{"formula": "Rb2AuBr", "sg": "Cmcm, No. 63", "xc": "DFT-HSE06", "calculated band gap [eV]": 0.71}